At the HSE06 level, rhombohedral AlRhO3 in R-3, #148 shows a κL along the highest-κL direction (BTE, HSE06, 300 K) of 32.87 W/m·K.

At the HSE06 level, zinc blende beryllium telluride (temperature: 300) shows a κL along the highest-κL direction (BTE, HSE06, 300 K) of 87.17 W/m·K, a HSE06-BTE average κ_lat at room temperature with no isotope scattering of 189.67 W/m·K, a relative contribution of four-phonon processes to the scattering of heat-carrying modes at room temperature, from the Boltzmann transport equation with HSE06 of 10.4 %, a MFP below which phonons contribute 50% of κ_lat at room temperature (HSE06, BTE) of 185.9 nm, a BTE-calculated a-axis lattice thermal conductivity κL at room temperature at the HSE06 level of 87.17 W/m·K and a κL along b at room temperature (BTE, HSE06) of 87.17 W/m·K.